Simulation summary

* CdHg4SeTe4 (R3m), +4.5% biaxial strain in the (11-20) plane, other dimensions held: r²SCAN strain energy 36.13 meV atom⁻¹, average of the two in-plane principal stresses (tension taken as positive) 3.329 GPa